cesium hexachlorogermanate [Fm-3m], Sb_Ge, at the chemical potential limit most favorable to the defect by r²SCAN+rVV10 with HSE06 band edges => formation energy with Fermi level at valence band top (charge +1) -1.60 eV, formation energy with Fermi level at valence band top (charge 0) 0.21 eV, formation energy with Fermi level at valence band top (charge -1) 2.83 eV